DFT results

triclinic ZnB₄Sb₃ [P1] by r2SCAN+rVV10 -> cell volume 1294 Å³, number of formula units Z 9, volume per atom 17.97 Å³
anti-CdCl2-type Cs₂O by PBEsol -> cell volume (hexagonal axes) 304.2 Å³, number of formula units Z 3
tetragonal Li₂CaHfF₈ [I4̄] by r2SCAN -> cell volume (24 atoms) 271.9 Å³, volume per atom 11.33 Å³
Nb3C2 [P4/mbm] by LAK -> cell volume (10 atoms) 124.6 Å³
monoclinic MgCdSn₂O₄ [Pm] by LDA -> cell volume 127.7 Å³, number of atoms in the cell 8, volume per atom 15.96 Å³
tetragonal TaNbS₅ [I4mm] by PBE -> cell volume 482.6 Å³, number of atoms in the cell 14
Mg2Ge2Se2STe3 [Cm] by r2SCAN -> cell volume 525.2 Å³, number of formula units Z 2
post-aragonite SrCO₃ by r2SCAN+rVV10 -> cell volume 113.8 Å³, number of formula units Z 2
α-Bi by r2SCAN -> cell volume (hexagonal axes) 219.5 Å³, number of atoms in the cell 6
cubic Rb₃AsS₄ [I4̄3m] by r2SCAN+D3(BJ)-ATM -> cell volume 495.8 Å³, number of atoms in the cell 16
monoclinic Ti₂SeS₅ [Pm] by r2SCAN+D3(BJ) -> cell volume 152.2 Å³, number of formula units Z 1, volume per atom 19.03 Å³
SiO2 [I41/amd] by CHGNet 0.3.0 (machine-learned potential) -> cell volume (12 atoms) 104.2 Å³